Simulation summary

At the r²SCAN level, AuSn2P in R3m shows a N(EF) with SOC of 0.33 per eV per atom.

According to r²SCAN, Sn5Rh3Ho2 in Cmc21, orthorhombic has a N(EF) with SOC of 0.39 per eV per atom.

According to r²SCAN, CrB-type PtNd has a N(EF) with SOC of 0.64 per eV per atom.

According to r2SCAN+rVV10, BaAuAs2 in Cmcm has a N(EF) with SOC of 0.36 per eV per atom.

At the r²SCAN level, Ta4AuC3 in P63/mmc shows a N(EF) with SOC of 0.43 per eV per atom.

At the r2SCAN+rVV10 level, Au2P2S6 in C2/m shows a N(EF) with SOC of 0.13 per eV per atom.

At the r²SCAN level, Al5Pt3Si in C2/c, monoclinic shows a N(EF) with SOC of 0.36 per eV per atom and a SOC-corrected cohesive energy of 5.14 eV/atom.

At the r²SCAN level, Sn3TiLa in P63/mmc, hexagonal shows a N(EF) with SOC of 0.29 per eV per atom.

According to r²SCAN, GaPtCaBa in Amm2, orthorhombic has a N(EF) with SOC of 0.60 per eV per atom.

According to r²SCAN, Pt3Ir3V2 in P-6m2, hexagonal has a N(EF) with SOC of 0.73 per eV per atom and a SOC-corrected cohesive energy of 5.94 eV/atom.

According to r2SCAN+rVV10, Ir2InTe3 in P-3m1, trigonal has a N(EF) with SOC of 0.63 per eV per atom.

At the r²SCAN level, InIr2Sc6 in Immm, orthorhombic shows a N(EF) with SOC of 0.98 per eV per atom.

According to r²SCAN, ZnIrCa4 in C2/c, monoclinic has a N(EF) with SOC of 0.56 per eV per atom and a SOC-corrected cohesive energy of 2.97 eV/atom.

According to r²SCAN, Pt5Cu4Al in P4/mmm has a N(EF) with SOC of 0.45 per eV per atom and a SOC-corrected cohesive energy of 4.84 eV/atom.

At the r²SCAN level, Ga9Ir2Sc3 in Immm, orthorhombic shows a N(EF) with SOC of 0.26 per eV per atom.

At the r²SCAN level, Pd2CuSn in Fm-3m shows a N(EF) with SOC of 0.36 per eV per atom.